Calculated properties

With HSE06, we obtain for CHCuN7 in P2_12_12_1, no. 19 a maximum absolute local magnetic moment on Cu (atomic-sphere integration) of 0.69 μB. Calculations on amorphous Si0.299B0.377N0.325:H (23 at.% H, density 1.845 g/cm³) with r2SCAN+rVV10 (remark: a learned potential made the glass) yield a harmonic lattice specific heat CV at 500 K of 1.28 J/g·K and a harmonic lattice specific heat CV at 600 K of 1.39 J/g·K. Calculations on V(O) in beta-PbO (Δμ at the growth limit of lowest defect ΔHf) with r2SCAN+rVV10 with HSE06 band edges (remark: further charges may be stable) yield a charge-state +2 formation energy (EF at the VB maximum) of -2.73 eV, a charge-state +1 formation energy (EF at the VB maximum) of -0.79 eV, a charge-state 0 formation energy (EF at the VB maximum) of 1.08 eV, a charge-state -1 formation energy (EF at the VB maximum) of 4.49 eV and a charge-state -2 formation energy (EF at the VB maximum) of 7.24 eV. Experiment gives SrHfO3 (Pnma) a formation enthalpy of -426.26 kcal/mol (298 K). Experiment gives SrHfO3 (orthorhombic perovskite, Pnma) a density of 7.6 g/cm³. With r2SCAN, we obtain for SrHfO3 in Imma an energy above the convex hull of 0.0 meV per atom, an E_coh of 6.98 eV per atom, a ρ of 7.63 g/cc and a formation energy E_f calculated with spin–orbit coupling (SOC) of -3.646 eV per atom. Calculations on La2Au6Si3 in P-62m, no. 189 with r2SCAN yield a formation energy per atom of -0.64 eV per atom. Calculations on Ti4Ni3Ru in P4/mmm, no. 123 with r2SCAN yield a modulus of rigidity of 50.8 GPa, a Young's modulus of 139 GPa, a Poisson coefficient of 0.37, a ρ of 7.11 g/cc, a bulk modulus −V(∂P/∂V) of 182 GPa and an elastic anisotropy index Aᵁ of 0.98. With r2SCAN, we obtain for Mg2Zn2S3Te in P3m1, no. 156 (at a pressure of 6 GPa) a theoretical band-gap energy of 0.72 eV. With r2SCAN, we obtain for Pt12ZnSn3 in P4/mmm an absorption cross section per unit volume of a small sphere in water from 400 to 700 nm of 10 μm²/μm³ and an absorption cross section per unit volume of a small sphere in water from 700 to 1350 nm of 2.3 μm²/μm³. With r2SCAN, we obtain for Heusler Cu2ZrIn an energy below which phonons contribute half of the electrical resistivity at 77 K of 10 meV. With LDA, we obtain for Ti2ZnN in P6_3/mmc, no. 194 an average DOS within approximately ±0.4 eV of the Fermi level of 0.565 states/eV per atom. With HSE06, we obtain for La2BiCuS5 in Pnma, no. 62 an electronic part of the relative permittivity (εel) of 8.51, a refractive index of 2.92, a n_max − n_min of 0.119, a below-gap reflectance of 0.240 and an electronic polarisability of 35.1 Å³ per formula unit. With a model fitted to full electron-phonon transport (PBEsol, on bands fitted to HSE06's, with spin-orbit coupling), we obtain for InTe in P63/mmc (carriers: holes) an optimised power factor S²σ for hole doping (directional mean, model calibrated on full matrix elements) of 6.7 μW/(cm K²). With r2SCAN, we obtain for Pd3Zn2 in P4/mmm, no. 123 an interband part of Im ε(ω) at a photon energy of 3 eV of 10 and an interband part of Im ε(ω) at a photon energy of 5 eV of 5.8. With r2SCAN, we obtain for Rh5PdAl4 in P4/mmm a Rh 4d PDOS per atom integrated over occupied states of 8.5, a barycentre of the filled part of the Rh 4d band referenced to the Fermi energy of -3.02 eV, a Pd 4d PDOS per atom integrated over occupied states of 9.3, a barycentre of the filled part of the Pd 4d band referenced to the Fermi energy of -2.47 eV, an Al 3p PDOS per atom integrated over occupied states of 2.0 and a barycentre of the filled part of the Al 3p band referenced to the Fermi energy of -4.50 eV. Calculations on Pd4Au3Al2 in C2/m with r2SCAN yield a L* (CIELAB colour) of 81, a CIELAB a* of 0.00, a b* of 9 and a chroma in the CIE L*a*b* colour space of 9. With SevenNet-l3i5 (machine-learned potential), we obtain for ZnPb3S4 in Pm-3m (remark: doubtful: the cell and its end members may not have kept one structure) a ΔH_mix relative to PbS (Fm-3m) and ZnS (Fm-3m) of 110.0 meV per atom. With r2SCAN, we obtain for TmAgSe2 in P-3m1, no. 164 (remark: 4f moments left out) a net magnetization of 0.00 μ_B/atom. With r2SCAN, we obtain for ordered Hf0.25Zr0.75O2 in P-1, no. 2 a mean atomic volume of 11.7 Å³/atom. With r2SCAN with hybrid band edges, we obtain for the interface between a-Ga0.6Sr0.4O1.3 and GaN (remark: a learned potential made the glass; this method failed a lab check: barrier for electrons) a CBO (barrier for electrons) of 0.824 eV. Calculations on CsTi2Cl7 in P2/c, no. 13 with r2SCAN+U+rVV10 yield a bulk/shear modulus ratio of 1.59, a longitudinal elastic wave velocity (vl) of 3.58 km/s, a sound velocity vT (shear mode) of 2.09 km/s, an average elastic wave velocity vm of 2.32 km/s, a Debye temperature of 233 K and a theoretical minimum κL of 0.49 W/m·K. With r2SCAN+rVV10, we obtain for PaS3 in P2_1/m, no. 11 a Pa-6d N(EF) per eV per Pa atom of 0.079, a Pa-5f N(EF) per eV per Pa atom of 0.73 and a S-3p N(EF) per eV per S atom of 0.014. Calculations on LaNiO2 in P4/mmm, no. 123 ((001) plane strained biaxially by -2.4%, remaining dimensions unchanged) with PET-OMat-S (machine-learned potential) (remark: without LO-TO splitting) yield a highest phonon wavenumber at q = 0 (without LO–TO splitting) of 602 cm-1. Calculations on Sn4AsTe2S in P2/m, no. 10 with r2SCAN+rVV10 yield a Sn-5s N(EF) per eV per Sn atom of 0.15, a Sn-5p N(EF) per eV per Sn atom of 0.16, an As-4s N(EF) per eV per As atom of 0.025, an As-4p N(EF) per eV per As atom of 0.48, a Te-5s N(EF) per eV per Te atom of 0.017 and a Te-5p N(EF) per eV per Te atom of 0.31. Calculations on Ti5Al11 in P4mm, no. 99 with r2SCAN yield a K0 of 117 GPa. With HSE06, we obtain for RaMg2S3 in Immm a theoretical band-gap energy of 3.18 eV. With r2SCAN, we obtain for Rb2LiNd(BO3)2 in Pbcm, no. 57 (remark: 4f levels left out) a theoretical Eg (direct) of 5.04 eV. Calculations on cubic TiN (100) deposited on trigonal Se (10-10) with r2SCAN+rVV10 (remark: this method failed a lab check: work of separation) yield a work of separation (WoS) of 0.977 J/m². Calculations on Mg2ScMoO6 in C2/m with TM yield a theoretical band-gap energy of 0.00 eV. With HSE06, we obtain for RbSrSbCl6 in P312 a theoretical Eg (direct) of 4.39 eV, a theoretical SOC-corrected band gap of 4.06 eV and a theoretical minimum direct band gap with spin-orbit coupling of 4.08 eV. Calculations on Zr2BBi in P63/mmc with r2SCAN yield an interband part of Im ε(ω) at a photon energy of 0.5 eV of 28, an interband part of Im ε(ω) at a photon energy of 0.75 eV of 26, an interband part of Im ε(ω) at a photon energy of 1 eV of 25, an interband part of Im ε(ω) at a photon energy of 1.25 eV of 26, an interband part of Im ε(ω) at a photon energy of 1.5 eV of 29 and an interband part of Im ε(ω) at a photon energy of 2 eV of 20. With r2SCAN, we obtain for ZrRu5Al4 in P4/mmm, no. 123 (remark: metallic, and in good metals electrons carry most of the heat) a bulk/shear modulus ratio of 2.15, a longitudinal elastic wave velocity (vl) of 6.41 km/s, a sound velocity vT (shear mode) of 3.43 km/s, an average elastic wave velocity vm of 3.84 km/s, a Debye temperature of 473 K and a theoretical minimum κL of 1.3 W/m·K. With r2SCAN, we obtain for Mg14NiBi in P-6m2, no. 187 a L* (CIELAB colour) of 92, a CIELAB a* of -1, a b* of -1 and a chroma in the CIE L*a*b* colour space of 1.